DFT results

CoMo3Sb4O4F36 [P1]
functional: r²SCAN+rVV10
D<sub>calc</sub>: 3.92 g/cm3
E<sub>compound</sub> − E<sub>competing</sub> phases: 71 meV/atom
cohesive energy: 3.98 eV/atom

Zn<sub>3</sub>Ni<sub>2</sub>Ge [Fd-3m]
functional: r2SCAN meta-GGA
D<sub>calc</sub>: 8.25 g/cm3
E<sub>compound</sub> − E<sub>competing</sub> phases: 13 meV/atom
cohesive energy: 3.14 eV/atom
total DOS at the Fermi energy: 0.32 per eV per atom
measured: density = 7.96 g/cm³ (Ni2SiZn3 type, X-ray density, X-ray diffraction)